DFT results

Q: What does r2SCAN+rVV10 give for In4Se3 [Pnnm]?
A: The ΔE_f is -0.55 eV atom⁻¹.